DFT results

Crystal; Symmetry; System; Functional; Remark; Result
C14 Laves phase HoTc2; -; -; r2SCAN meta-GGA; -; "shortest Tc–Tc bond length 2.59 Å; Ho–Tc nearest-neighbor distance 3.12 Å"
bilayer with ZrS3 on top of WSi2N4; -; -; r2SCAN+rVV10 with HSE06 band edges; this method failed a lab check: barrier for holes; valence band offset ΔE_v (positive if lower in ZrS3) 0.909 eV
Co6 La1 Si4; P-6m2, no. 187; -; r2SCAN meta-GGA; -; "modulus of elasticity in shear 105 GPa; Young's modulus E 260 GPa"
Ir1 Pt2 Rh1; I-4m2, no. 119; -; r2SCAN meta-GGA; -; "real permittivity ε′ at 633 nm -30; ε″(633 nm) 30"
Ag1 Ba2 Bi4 Pt3; P-4m2, no. 115; -; r2SCAN+rVV10; -; "plasma energy ħω_p 3.60 eV; r.m.s. Fermi speed 5.50 ×10⁵ m/s; ρ·λ 22.9 ×10⁻¹⁶ Ω m²; minimum unscreened plasma frequency 2.48 eV; maximum plasma frequency 4.05 eV; product of resistivity and electron mean free path along the most favourable axis 18.7 ×10⁻¹⁶ Ω m²"
V6SiC3; P21/m; -; r2SCAN meta-GGA; -; "elastic tensor component C11 421 GPa; elastic tensor component C12 164 GPa; elastic tensor component C13 151 GPa; elastic tensor component C22 391 GPa; elastic tensor component C23 169 GPa; elastic tensor component C33 420 GPa"
Cs2 Hg1 O2; I4/mmm, no. 139; -; GW (G0W0@r2SCAN); -; "calculated smallest valence-to-conduction band separation at the same k-point 4.38 eV; VBM quasiparticle weight Z 0.74; Z(CBM) 0.84; calculated energy gap including spin-orbit interaction 4.20 eV; calculated lowest direct energy gap with spin–orbit effects 4.31 eV"
La8Sb5Te; I-4; -; r2SCAN+rVV10; -; DOS at the Fermi level (SOC included) 1.06 per eV per atom
Ga2 P4 Sr3; C2/c, no. 15; -; HSE06+SOC; -; intrinsic Seebeck coefficient at 900 K with DOS scattering 751 μV K⁻¹
Mg14CoAlO16; P4/mmm; -; r2SCAN+U; -; electron effective mass m* 0.37 mₑ
Cs6ZnTl6Sn6; R-3; (10-11) surface; DFT (PBEsol); -; surface ionization potential (IP) 2.16 eV
Cs2Al2Sb2O7; P-3m1; -; r2SCAN meta-GGA; -; "B/G ratio 1.87; compressional wave velocity 4.21 km/s; sound velocity v_T (shear mode) 2.35 km/s; average sound speed v_avg 2.62 km/s; Debye temperature θ_D 289 K; minimum phonon thermal conductivity 0.68 W/mK"
Ca3PdZn8; R-3m; -; r2SCAN meta-GGA; -; ρ × λ (worst axis) 17.4 ×10⁻¹⁶ Ω m²
Cr1 F6 Ir1; R-3, no. 148; -; r2SCAN+U; -; "average net Bader charge per Cr atom 2.07 e; average net Bader charge per Ir atom 1.83 e; average net Bader charge per F atom -0.65 e"
F6 Na1 Nb1; Fm-3m, no. 225; fixed InNbF6 cell; DFT (PBEsol); -; lowest optical phonon frequency at Γ (imaginary shown as negative) -41.02 cm-1
Hf1 Se6 Ti2; P-31m, no. 162; P-31m-type order, 67% pairs of dissimilar atoms; rev-vdW-DF2; -; V/N 22.6 Å³/atom